Simulation summary

| crystal | symmetry | theory | remark | result |
|---|---|---|---|---|
| Zr7Zn2Te2 | C2/m | DFT-r2SCAN | - | conventional cell volume (22 atoms) 469.7 Å³ |
| SrBi2O6 | P-31m | revPBE | - | conventional cell volume (9 atoms) 154.2 Å³ |
| TiTaSi2 | P4/mmm | DFT-r2SCAN | - | unit cell volume 66.81 Å³; number of formula units Z 1 |
| HfBr2I2 | Cmmm | r²SCAN+D3(BJ) | - | volume of the unit cell 351.9 Å³; number of formula units Z 2 |
| AuAg3In2 | Pm | PET-OMat-S (machine-learned potential) | - | unit-cell volume (6 atoms) 117.2 Å³ |
| U3Ru2Si4 | P-62m | DFT-r2SCAN | - | unit cell volume 166.9 Å³; number of formula units Z 1 |
| CsFe2Sb2 | I4/mmm | DFT-r2SCAN | doubtful | cell volume 255.4 Å³; number of formula units Z 2 |
| In2AlGaP3As | Amm2 | AM05 | - | cell volume V 374.7 Å³; number of formula units Z 2; volume per atom 23.42 Å³ |
| BaB2PbO6 | R-3 | DFT-r2SCAN | - | unit cell volume (hexagonal axes, 30 atoms) 412.4 Å³ |
| Ca2Rh3Cu | R-3m | DFT-r2SCAN | - | volume of the unit cell (hexagonal axes) 310.1 Å³; number of formula units Z 3 |
| rocksalt GaP | Fm-3m | optB88-vdW | - | unit cell volume (8 atoms) 143.2 Å³ |
| Ru5RhPt2 | P3m1 | MACE-MPA-0 (machine-learned potential) | - | unit cell volume 114.8 Å³; number of atoms in the cell 8 |